Calculations on monoclinic Sr₂BN₂I [P2₁/m] (absolute temperature 600 K) with r2SCAN yield a lattice thermal conductivity along the a axis of 0.71 W/m·K and a lattice part of the thermal conductivity along c of 0.62 W/m·K.
Calculations on rhombohedral Li₂BeF₄ (lithium tetrafluoroberyllate) [R3̄] (absolute temperature 600 K) with r2SCAN yield a lattice thermal conductivity along the a axis of 1.9 W/m·K, a b-axis lattice thermal conductivity of 1.9 W/m·K and a lattice part of the thermal conductivity along c of 2.3 W/m·K.
With r2SCAN+U, we obtain for BiMn2O5 [Pbam] (at 600 K) a phonon thermal conductivity (κ_ph) of 2.9 W/m·K, a lattice thermal conductivity without isotope scattering of 2.9 W/m·K, a polycrystalline lattice thermal conductivity (100 nm grain size) of 2.4 W/m·K, a lattice thermal diffusivity of 0.87 mm²/s, an isochoric heat capacity Cv of 3.29 MJ/(m³ K) and an anharmonic phonon line width in % of frequency (heat-capacity-weighted average) of 3.1.
With r2SCAN, we obtain for Tm6UO12 [R-3] (at 300 K) a phonon thermal conductivity (κ_ph) of 5.2 W/m·K, a lattice thermal conductivity without isotope scattering of 5.2 W/m·K, a polycrystalline lattice thermal conductivity (100 nm grain size) of 3.2 W/m·K, a lattice thermal diffusivity of 2.1 mm²/s, an isochoric heat capacity Cv of 2.49 MJ/(m³ K) and an anharmonic phonon line width in % of frequency (heat-capacity-weighted average) of 2.0.
With r2SCAN, we obtain for monoclinic Ag₂Ga₂GeO₆ [C2/m] (absolute temperature 600 K) a phonon thermal conductivity (κ_ph) of 7.7 W/m·K, a lattice thermal conductivity without isotope scattering of 7.8 W/m·K, a polycrystalline lattice thermal conductivity (100 nm grain size) of 5.4 W/m·K, a lattice thermal diffusivity of 2.5 mm²/s, an isochoric heat capacity Cv of 3.04 MJ/(m³ K) and an anharmonic phonon line width in % of frequency (heat-capacity-weighted average) of 4.2.
With r2SCAN, we obtain for SrVTeO6 [P312] (at 300 K) a phonon thermal conductivity (κ_ph) of 3.2 W/m·K, a lattice thermal conductivity without isotope scattering of 3.3 W/m·K, a polycrystalline lattice thermal conductivity (100 nm grain size) of 2.6 W/m·K, a lattice thermal diffusivity of 1.4 mm²/s, an isochoric heat capacity Cv of 2.26 MJ/(m³ K) and an anharmonic phonon line width in % of frequency (heat-capacity-weighted average) of 3.7.
With r2SCAN, we obtain for rhombohedral CuMnIn₄S₈ [R3m] (absolute temperature 300 K) (remark: metallic, and in good metals electrons carry most of the heat; the lattice part leaves out scattering by electrons, so may be too high) a lattice thermal conductivity along the a axis of 3.5 W/m·K, a b-axis lattice thermal conductivity of 3.5 W/m·K and a lattice part of the thermal conductivity along c of 3.2 W/m·K.
Calculations on monoclinic Ba₂Mn(PO₄)₂ [P2₁/c] (absolute temperature 300 K) with r2SCAN+U yield a phonon thermal conductivity (κ_ph) of 0.77 W/m·K, a lattice thermal conductivity without isotope scattering of 0.77 W/m·K, a polycrystalline lattice thermal conductivity (100 nm grain size) of 0.73 W/m·K, a lattice thermal diffusivity of 0.40 mm²/s and an isochoric heat capacity Cv of 1.96 MJ/(m³ K).
Calculations on tetragonal BaCu₂V₂O₈ [I4̄2d] (absolute temperature 300 K) with r2SCAN yield a phonon thermal conductivity (κ_ph) of 1.8 W/m·K, a lattice thermal conductivity without isotope scattering of 1.8 W/m·K, a polycrystalline lattice thermal conductivity (100 nm grain size) of 1.5 W/m·K, a lattice thermal diffusivity of 0.73 mm²/s, an isochoric heat capacity Cv of 2.46 MJ/(m³ K) and an anharmonic phonon line width in % of frequency (heat-capacity-weighted average) of 2.5.
Calculations on Mo2SeS3 [P-6m2] (at 300 K) with r2SCAN+rVV10 yield a phonon thermal conductivity (κ_ph) of 56 W/m·K, a lattice thermal conductivity without isotope scattering of 65 W/m·K, a polycrystalline lattice thermal conductivity (100 nm grain size) of 23 W/m·K, a lattice thermal diffusivity of 29 mm²/s, an isochoric heat capacity Cv of 1.90 MJ/(m³ K) and an anharmonic phonon line width in % of frequency (heat-capacity-weighted average) of 0.22.
With r2SCAN, we obtain for monoclinic Na₃BO₃ (trisodium borate) [P2₁/c] (absolute temperature 300 K) a phonon thermal conductivity (κ_ph) of 1.8 W/m·K, a lattice thermal conductivity without isotope scattering of 1.8 W/m·K, a polycrystalline lattice thermal conductivity (100 nm grain size) of 1.7 W/m·K, a lattice thermal diffusivity of 0.70 mm²/s, an isochoric heat capacity Cv of 2.57 MJ/(m³ K) and an anharmonic phonon line width in % of frequency (heat-capacity-weighted average) of 4.1.
With r2SCAN+rVV10, we obtain for hexagonal lanthanum(III) chloride [P6₃/m] (absolute temperature 300 K) a lattice thermal conductivity along the a axis of 2.2 W/m·K, a b-axis lattice thermal conductivity of 2.2 W/m·K and a lattice part of the thermal conductivity along c of 3.6 W/m·K.
With r2SCAN, we obtain for trigonal ScTiSbO₆ [P3̄1c] (absolute temperature 300 K) a phonon thermal conductivity (κ_ph) of 7.3 W/m·K, a lattice thermal conductivity without isotope scattering of 7.3 W/m·K, a polycrystalline lattice thermal conductivity (100 nm grain size) of 4.8 W/m·K, a lattice thermal diffusivity of 2.7 mm²/s, an isochoric heat capacity Cv of 2.68 MJ/(m³ K) and an anharmonic phonon line width in % of frequency (heat-capacity-weighted average) of 2.0.
Calculations on tetragonal TmBi₂O₄Cl [P4/mmm] (absolute temperature 600 K) with r2SCAN yield a phonon thermal conductivity (κ_ph) of 3.1 W/m·K, a lattice thermal conductivity without isotope scattering of 3.1 W/m·K, a polycrystalline lattice thermal conductivity (100 nm grain size) of 2.7 W/m·K, a lattice thermal diffusivity of 1.3 mm²/s, an isochoric heat capacity Cv of 2.41 MJ/(m³ K) and an anharmonic phonon line width in % of frequency (heat-capacity-weighted average) of 6.6.
With r2SCAN+U, we obtain for triclinic CuMn₂CrO₆ [P1] (absolute temperature 300 K) a phonon thermal conductivity (κ_ph) of 12 W/m·K, a lattice thermal conductivity without isotope scattering of 12 W/m·K, a polycrystalline lattice thermal conductivity (100 nm grain size) of 7.3 W/m·K, a lattice thermal diffusivity of 3.8 mm²/s, an isochoric heat capacity Cv of 3.17 MJ/(m³ K) and an anharmonic phonon line width in % of frequency (heat-capacity-weighted average) of 1.2.
Calculations on monoclinic Ca₂RhZrO₆ [P2₁/c] (absolute temperature 300 K) with r2SCAN yield a phonon thermal conductivity (κ_ph) of 6.3 W/m·K, a lattice thermal conductivity without isotope scattering of 6.4 W/m·K, a polycrystalline lattice thermal conductivity (100 nm grain size) of 4.3 W/m·K, a lattice thermal diffusivity of 2.3 mm²/s, an isochoric heat capacity Cv of 2.74 MJ/(m³ K) and an anharmonic phonon line width in % of frequency (heat-capacity-weighted average) of 1.9.
With r2SCAN+rVV10, we obtain for α-zirconium nitride bromide (absolute temperature 300 K) a phonon thermal conductivity (κ_ph) of 7.7 W/m·K, a lattice thermal conductivity without isotope scattering of 7.8 W/m·K, a polycrystalline lattice thermal conductivity (100 nm grain size) of 5.6 W/m·K, a lattice thermal diffusivity of 4.8 mm²/s, an isochoric heat capacity Cv of 1.59 MJ/(m³ K) and an anharmonic phonon line width in % of frequency (heat-capacity-weighted average) of 2.0.
Calculations on rhombohedral Ni₂FeTaO₆ [R3] (absolute temperature 600 K) with r2SCAN+U yield a phonon thermal conductivity (κ_ph) of 4.0 W/m·K, a lattice thermal conductivity without isotope scattering of 4.0 W/m·K, a polycrystalline lattice thermal conductivity (100 nm grain size) of 2.9 W/m·K, a lattice thermal diffusivity of 1.1 mm²/s, an isochoric heat capacity Cv of 3.68 MJ/(m³ K) and an anharmonic phonon line width in % of frequency (heat-capacity-weighted average) of 4.4.
With r2SCAN, we obtain for tetragonal MgZrNi₂Sb₂ [I4̄2d] (absolute temperature 600 K) a lattice thermal conductivity along the a axis of 4.2 W/m·K, a b-axis lattice thermal conductivity of 4.2 W/m·K and a lattice part of the thermal conductivity along c of 3.9 W/m·K.
With r2SCAN+rVV10, we obtain for hexagonal CaAgBi [P6₃mc] (absolute temperature 300 K) a phonon thermal conductivity (κ_ph) of 1.8 W/m·K, a lattice thermal conductivity without isotope scattering of 1.8 W/m·K, a polycrystalline lattice thermal conductivity (100 nm grain size) of 1.3 W/m·K, a lattice thermal diffusivity of 1.2 mm²/s, an isochoric heat capacity Cv of 1.55 MJ/(m³ K) and an anharmonic phonon line width in % of frequency (heat-capacity-weighted average) of 2.4.
With r2SCAN+rVV10, we obtain for orthorhombic RbCdCl₃ (rubidium cadmium trichloride) [Pnma] (absolute temperature 300 K) a lattice thermal conductivity along the a axis of 0.71 W/m·K, a b-axis lattice thermal conductivity of 1.3 W/m·K and a lattice part of the thermal conductivity along c of 0.68 W/m·K.
With r2SCAN+rVV10, we obtain for monoclinic Sr₆Te₅Se [C2/m] (absolute temperature 600 K) a phonon thermal conductivity (κ_ph) of 2.9 W/m·K, a lattice thermal conductivity without isotope scattering of 3.0 W/m·K, a polycrystalline lattice thermal conductivity (100 nm grain size) of 2.3 W/m·K, a lattice thermal diffusivity of 2.6 mm²/s, an isochoric heat capacity Cv of 1.15 MJ/(m³ K) and an anharmonic phonon line width in % of frequency (heat-capacity-weighted average) of 2.6.
With r2SCAN, we obtain for K3Tm(PO4)2 [P21/m] (at 300 K) a phonon thermal conductivity (κ_ph) of 1.3 W/m·K, a lattice thermal conductivity without isotope scattering of 1.3 W/m·K, a polycrystalline lattice thermal conductivity (100 nm grain size) of 1.2 W/m·K, a lattice thermal diffusivity of 0.60 mm²/s and an isochoric heat capacity Cv of 2.20 MJ/(m³ K).
With r2SCAN, we obtain for Ga5O7(OH) [P63mc] (at 300 K) a lattice thermal conductivity along the a axis of 7.1 W/m·K, a b-axis lattice thermal conductivity of 7.1 W/m·K and a lattice part of the thermal conductivity along c of 5.8 W/m·K.
With r2SCAN, we obtain for NaSrRhH6 [F-43m] (at 300 K) a phonon thermal conductivity (κ_ph) of 4.0 W/m·K, a lattice thermal conductivity without isotope scattering of 4.0 W/m·K, a polycrystalline lattice thermal conductivity (100 nm grain size) of 2.8 W/m·K, a lattice thermal diffusivity of 2.2 mm²/s and an isochoric heat capacity Cv of 1.81 MJ/(m³ K).
With r2SCAN, we obtain for monoclinic CuGaSeS [Cc] (absolute temperature 600 K) a lattice thermal conductivity along the a axis of 3.4 W/m·K, a b-axis lattice thermal conductivity of 3.0 W/m·K and a lattice part of the thermal conductivity along c of 3.6 W/m·K.
With r2SCAN, we obtain for SrS3 [P-421m] (at 300 K) a lattice thermal conductivity along the a axis of 1.5 W/m·K, a b-axis lattice thermal conductivity of 1.5 W/m·K and a lattice part of the thermal conductivity along c of 1.4 W/m·K.
Calculations on orthorhombic CoRu [Pmma] (absolute temperature 600 K) with r2SCAN (remark: metallic, and in good metals electrons carry most of the heat; the lattice part leaves out scattering by electrons, so may be too high) yield a lattice thermal conductivity along the a axis of 12 W/m·K, a b-axis lattice thermal conductivity of 8.2 W/m·K and a lattice part of the thermal conductivity along c of 8.1 W/m·K.
With r2SCAN+U, we obtain for Mg2V3O8 [C2/m] (at 300 K) a phonon thermal conductivity (κ_ph) of 6.7 W/m·K, a lattice thermal conductivity without isotope scattering of 6.8 W/m·K, a polycrystalline lattice thermal conductivity (100 nm grain size) of 4.8 W/m·K, a lattice thermal diffusivity of 2.3 mm²/s, an isochoric heat capacity Cv of 2.90 MJ/(m³ K) and an anharmonic phonon line width in % of frequency (heat-capacity-weighted average) of 2.9.
With r2SCAN, we obtain for orthorhombic BaZnOS (barium zinc oxysulfide) [Cmcm] (absolute temperature 600 K) a phonon thermal conductivity (κ_ph) of 1.7 W/m·K, a lattice thermal conductivity without isotope scattering of 1.7 W/m·K, a polycrystalline lattice thermal conductivity (100 nm grain size) of 1.3 W/m·K, a lattice thermal diffusivity of 0.81 mm²/s, an isochoric heat capacity Cv of 2.06 MJ/(m³ K) and an anharmonic phonon line width in % of frequency (heat-capacity-weighted average) of 7.8.
With r2SCAN+rVV10, we obtain for tetragonal AlPS₄ (aluminium thiophosphate) [P4̄2c] (absolute temperature 600 K) a lattice thermal conductivity along the a axis of 3.2 W/m·K and a b-axis lattice thermal conductivity of 3.2 W/m·K.
Calculations on monoclinic Gd₂OS₂ [P2₁/c] (absolute temperature 600 K) with r2SCAN yield a phonon thermal conductivity (κ_ph) of 1.9 W/m·K, a lattice thermal conductivity without isotope scattering of 1.9 W/m·K, a polycrystalline lattice thermal conductivity (100 nm grain size) of 1.5 W/m·K, a lattice thermal diffusivity of 0.92 mm²/s, an isochoric heat capacity Cv of 2.01 MJ/(m³ K) and an anharmonic phonon line width in % of frequency (heat-capacity-weighted average) of 3.6.